Computed values

Calculations on AuYCaTe2Se in Cmcm, no. 63 with r²SCAN+rVV10 yield an occupied Te 5p band center relative to the valence band maximum of -2.64 eV, a number of 4p electrons per selenium atom in filled states of 4.9 and an occupied Se 4p band center relative to the valence band maximum of -3.40 eV.